First-principles data

Crystal	Symmetry	Case	Method	Remark	Result
Ag3FeV2O8	C2/c	(11-4) face, top layer O, then O and O	r²SCAN+U	-	γ_surf 0.53 J m-2
Fe2VSi	Fm-3m	double counting: fixed, bands: r2scan, kelvin: 600	r²SCAN+DMFT at 600 K with a fixed double counting, paramagnetic	-	paramagnetic DMFT band gap 0.0 eV
Ba3In2Ga2Ge4	P-3m1	-	DFT (r2SCAN)	-	interband ε2 at 3 eV 18; interband ε2 at 5 eV 7.0
YBi2ScO6	P1	-	DFT (r2SCAN)	-	atomic volume 15.2 Å³ per atom
Fm-3m Al(100) on Pnma CaTiO3(010)	-	-	r²SCAN+rVV10	this method failed a lab check: work of separation	separation work 1.51 J m-2
Co4AlSe8	F-43m	-	DFT (r2SCAN)	-	DOS(EF) 0.82 per eV per atom
PdCuP	F-43m	-	DFT (r2SCAN)	-	L* 82; colour parameter a* 10; CIELAB b* 58; CIE 1976 a,b chroma 59
Cu2Au3Ga2	C2/m	-	DFT (r2SCAN)	-	interband ε2 at 0.5 eV 85; interband ε2 at 0.75 eV 61; interband ε2 at 1 eV 49; interband ε2 at 1.25 eV 36; interband ε2 at 1.5 eV 26; interband ε2 at 2 eV 15
YTaO4 (010) (P2/c) with a TlInSe2 (100) (I4/mcm) overlayer	-	-	r²SCAN+rVV10 with HSE06 band edges	-	valence-band offset (TlInSe2 minus YTaO4) 3.10 eV
K2NpTaO6	Fm-3m	-	DFT (r2SCAN)	-	me* 6.10 m_0
LiMn2Rh3	P4/mmm	-	DFT (LDA)	doubtful: it includes the strain energy of another functional's geometry	formation enthalpy 0.05 eV per atom
Tm3B5O12	Pmna	point defect Tm_i	r²SCAN with HSE06 band edges	-	emission bandwidth at room temperature for hole capture by a center of charge +2 0.71 eV
Al3W3Mo2	Cmm2	-	DFT-PBEsol	-	electronic density of states near the Fermi level (within about 0.2 eV) 0.462 states/eV per atom
CdS (100) (F-43m) with a CdSnAs2 (100) (I-42d) overlayer, fit 2	-	-	r²SCAN+rVV10 with HSE06 band edges	not checked against measurements	valence-band offset (CdSnAs2 minus CdS) 1.15 eV; conduction-band offset (CdSnAs2 minus CdS) -0.77 eV
Cr2MnNi9	P4/mmm	-	DFT (r2SCAN)	-	reflectance at 450 nm 62 %; reflectance at 550 nm 66 %; reflectance at 633 nm 57 %; reflectance at 650 nm 55 %
CsRbGeSe3	C2/m	-	r²SCAN+rVV10 shifted to the HSE06 gap	-	calculated offset of the absorption onset above the band gap 0.30 eV; direct absorption edge (α = 10 μm⁻¹) 3.43 eV; direct-transition absorption coefficient α(589 nm) 0.00 per μm; ideal PCE at 0.5 μm absorber thickness (direct transitions only) 5.6 %
Cs2NiF5	P4/mmm	-	r²SCAN+U	-	ΔE_hull 0.0 meV/atom; ρ 4.17 g/cm3
B4NP2As	Pmm2	-	DFT-PBEsol	-	lowest ω_opt(Γ) (< 0 if imaginary) 142.1 cm⁻¹
C6H16O4SSn	P-1	-	r²SCAN+rVV10	-	me* 0.91 m_0
Pm-3m Ca3SnO(110) on F-43m AlSb(110)	-	-	r²SCAN+rVV10 with HSE06 band edges	-	valence-band offset (Ca3SnO minus AlSb) 0.707 eV; conduction-band offset (Ca3SnO minus AlSb) -0.607 eV
ScCu2	I4/mmm	-	DFT (r2SCAN)	-	L* 72; colour parameter a* 2; CIELAB b* -7; CIE 1976 a,b chroma 7
AgCoF3	P-1	-	r²SCAN+U	-	shear modulus of elasticity 10.2 GPa; Young's modulus (Y) 29.4 GPa; Poisson ratio (ν) 0.44; ρ 5.35 g/cm3; modulus of hydrostatic compression 77.7 GPa; universal elastic anisotropy (AU) 1.0
yttrium dichloride (YCl2)	R3m	-	r²SCAN+rVV10	-	incompressibility 28 GPa
K2PbZnF6	Fm-3m	-	LAK	-	directional harmonic mean hole mass ⟨1/mh*⟩⁻¹ 0.858 m_0